At the DFT (r2SCAN) level, cubic perovskite BaMoO$_{3}$ (space group Pm$\bar{3}$m) (-1% uniaxial strain along [111]) (remark: without LO-TO splitting) shows a highest Γ-point phonon frequency of 540 cm⁻¹.

At the DFT (r2SCAN) level, TaV$_{5}$S$_{2}$ (space group Immm) shows a per-atom electron population of the occupied Ta(5d) states of 4.0, an occupied Ta 5d band centre relative to E$_{F}$ of -1.85 eV, a per-atom electron population of the occupied V(3d) states of 4.0, an occupied V 3d band centre relative to E$_{F}$ of -1.69 eV, a per-atom electron population of the occupied S(3p) states of 4.4 and an occupied S 3p band centre relative to E$_{F}$ of -6.21 eV.

According to r2SCAN+rVV10, Ti$_{3}$PtP$_{2}$ (space group Pmma) has a calculated density of 7.12 g cm⁻³, an E$_{hull}$ (compound itself excluded from the hull) of 98 meV atom⁻¹, a cohesive energy of the solid of 5.80 eV/atom and a DOS(E$_{F}$) of 0.84 per eV per atom.

According to PET-OMat-S (machine-learned potential), Mn$_{2}$InGa$_{2}$ (space group Cmmm) (remark: not the ground state) has a wavenumber of the lowest-lying optical phonon at the Brillouin zone centre (negative if imaginary) of 45.68 cm⁻¹.

According to DFT (r2SCAN), V$_{5}$Te$_{8}$ (space group C2/m) has a mean atomic volume of 25.4 A^3/atom.

According to r2SCAN+rVV10, a trigonal SnS$_{2}$(0001)/hexagonal AlN(0001)A junction has a work of separation (WoS) of 1.03 J/m², a shortest nearest-neighbour distance across the interface of 1.64 Å and an interfacial dipole energy of 0.57 eV.

At the DFT (r2SCAN) level, Y$_{2}$RhIr (space group P4/mmm) shows a μ_Ir of 0.23 Bohr magnetons.

According to DFT (r2SCAN), Pb2SrS3 (space group Immm) has a theoretical minimum direct energy gap of 1.867 eV.

According to DFT (r2SCAN), the (010) surface of InGa4AsSb4 (space group Cm) (4.3 Å film) has a surface energy σ of 0.42 J/m².

At the r2SCAN+U level, Ca3LaFe4O12 (space group Pm) shows a mean atomic volume of 11.1 A^3/atom.

According to r2SCAN+D3(BJ), Mg3GeSe4 (space group I-42m) has a formation energy from the elements of -1.04 eV/atom.

According to DFT (r2SCAN), ThZrN$_{2}$Te (space group P2$_{1}$/m) has a ⟨q$_{Bader}$⟩(Th) of 2.37 e, a ⟨q$_{Bader}$⟩(Zr) of 2.27 e, a ⟨q$_{Bader}$⟩(N) of -1.72 e and a ⟨q$_{Bader}$⟩(Te) of -1.21 e.

At the r2SCAN+rVV10 level, amorphous Hf67Zr25Al8 oxide (remark: a learned potential made the glass) shows a harmonic phonon specific heat at 100 K of 0.127 kJ/(kg K), a harmonic phonon specific heat at 150 K of 0.193 kJ/(kg K), a harmonic phonon specific heat at 200 K of 0.246 kJ/(kg K), a harmonic phonon specific heat at 250 K of 0.285 kJ/(kg K), a harmonic phonon specific heat at 300 K of 0.315 kJ/(kg K) and a harmonic phonon specific heat at 400 K of 0.352 kJ/(kg K).

At the HSE06+D3 level, a freestanding sheet of MgSnSi$_{2}$O$_{6}$ (space group R3) (2 layers) (remark: doubtful) shows a CBM depth below vacuum of 0.71 eV.

According to DFT (r2SCAN), Ir$_{3}$V on amorphous HfO$_{2}$ (remark: a learned potential made the glass; this method failed a lab check: effective work function on HfO₂) has a metal gate effective work function of 4.611 eV.

At the DFT (r2SCAN) level, ScFe (space group R-3m) shows a mean atomic volume of 17.0 A^3/atom.

According to DFT-PBEsol, Sr$_{2}$Ca$_{3}$Zn$_{2}$ (space group C2/m) has an average DOS within approximately ±0.2 eV of the Fermi level of 1.224 states/eV per atom.

At the DFT (r2SCAN) level, CaAcTl$_{2}$ (space group Fm$\bar{3}$m) shows an average formation energy E$_{f}$ for a vacancy set of 0.82 eV.

According to DFT (r2SCAN), Y$_{12}$Cu$_{6}$Sn (space group Im$\bar{3}$) has a Drude plasma energy ħΩ_p of 1.65 eV, a v$_{F}$,rms of 1.88 ×10⁵ m/s and a figure of merit ρ$_{0λ}$ of 38.4 ×10⁻¹⁶ Ω m².

According to DFT (r2SCAN), a (110)-oriented TiFe$_{4}$Sn surface (space group F$\bar{4}$3m) (terminated by a half layer of Fe over TiFe$_{2}$Sn) has an isotropic part of the surface stress tensor (positive for tension) of 1.1 N/m.

At the DFT-PBEsol level, ordered Mg$_{0.75}$Zn$_{0.25}$O (space group Cmmm) (-1% biaxial strain in the (001) plane) shows a mean atomic volume of 9.3 A^3/atom.

At the r2SCAN+rVV10 level, Li$_{2}$Nb$_{4}$O$_{11}$ (space group C2/m) shows a lithium electric field gradient (V$_{zz}$) of 0.144 ×10²¹ V/m², a η of the EFG at Li of 0.13, a magnitude of C$_{Q}$(Li) of 0.139 MHz and a max. NQR freq. (Li) of 0.070 MHz.

At the hybrid DFT (HSE06) level, RuB (space group Immm) shows a theoretical energy band gap of 0.00 eV.

At the r2SCAN+rVV10 level, a cubic SrN$_{2}$O$_{6}$(110)/tetragonal CuGaS$_{2}$(110) junction shows a work of separation (WoS) of 0.352 J/m², a shortest nearest-neighbour distance across the interface of 2.10 Å and an interfacial dipole energy of -0.971 eV.

According to hybrid DFT (HSE06), ordered K$_{0.5}$Rb$_{2.5}$AgBr$_{2}$ (space group C2/m) (-0.75% uniaxial strain along [100]) has a longest Rb–neighbour distance in the first coordination sphere of 3.655 Å and an average strain perpendicular to the loading direction of 0.227 %.

At the r2SCAN+rVV10 level, Sr(001) on CaF2(111) (fluorite structure) (remark: this method failed a lab check: a work of adhesion's change between two substrates) shows an interfacial cleavage energy of 0.38 J/m², an interfacial work of adhesion (bounded above by 2γ of the metal) of 0.38 J/m² and a contact angle of 95 °.

According to hybrid DFT (HSE06), SrMg$_{5}$N$_{2}$Sb$_{2}$ (space group I4/mmm) has a theoretical energy band gap of 0.77 eV.

According to DFT (r2SCAN), half-Heusler ScNiSb has a frequency of the strongest IR mode of 244 cm⁻¹, an IR intensity of the most intense mode of 508 km/mol, a total IR intensity of 713 km/mol and an ω$_{LO}$,max of 265 cm⁻¹.

At the DFT (r2SCAN) level, recoil-free γ-ray resonance absorption by osmium-189 in TiOsGe (space group Ima2) shows a ⟨δ⟩ relative to a ¹⁸⁹Ir Mössbauer source of 0.26 mm/s.

According to DFT (r2SCAN), La$_{2}$ScGaO$_{6}$ (space group P2$_{1}$/c) has a lanthanum electric field gradient (V$_{zz}$) of -12.0 ×10²¹ V/m², a η of the EFG at La of 0.26, a magnitude of C$_{Q}$(La) of 59.6 MHz, a max. NQR freq. (La) of 12.7 MHz, a scandium electric field gradient (V$_{zz}$) of -0.52 ×10²¹ V/m² and a η of the EFG at Sc of 0.63.

At the DFT (r2SCAN) level, ThIn (space group Pbcm) shows an unscreened free-carrier plasma energy ħω_p of 1.87 eV, a lowest unscreened intraband plasma energy over electric-field directions of 1.27 eV, a lowest plasmon energy ħω_pl of 12.91 eV, a quasi-static Q$_{LSPR}$ (−ε$_{1}$/ε$_{2}$) at 633 nm of 0.19, an opaque-surface solar absorptance α$_{sol}$ of 38 % and a visible light transmission (VLT) through a 10 nm film of 19 %.

At the hybrid DFT (HSE06) level, Ti$_{5}$WO$_{13}$ (space group P$\bar{1}$) shows a net magnetization of 0.00 μB/atom.